Computed values

AlKSe$_2$O$_8$ (C2/m) by GGA-PBEsol -> volume of the unit cell (24 atoms) 344.7 Å³, volume per atom 14.36 Å³
AlSr$_3$NaAs$_2$Se$_2$ (P2/m) by r²SCAN+rVV10 -> volume of the unit cell 491.0 Å³, number of atoms in the cell 18
Au$_3$Ba$_6$Sb$_2$As (C2/c) by GGA-PBEsol -> volume of the unit cell (48 atoms) 1540 Å³, volume per atom 32.09 Å³
AlNi$_2$LiO$_4$ (Cmmm) by r²SCAN -> volume of the unit cell 137.9 Å³, number of formula units Z 2, volume per atom 8.620 Å³
ZrCuTlTe$_3$ (Cmcm) by HSE06 -> volume of the unit cell (24 atoms) 691.9 Å³
MgBaSbH (P4/nmm) by HSE06 -> volume of the unit cell (Z = 2) 205.2 Å³
CaSn4 (P-3m1) by r²SCAN -> volume of the unit cell 165.6 Å³, number of formula units Z 1
AsPS3 (Pc) by LDA (remark: doubtful: it relaxed to a cell whose proportions differ from the given one's by over 8%) -> volume of the unit cell (20 atoms) 405.2 Å³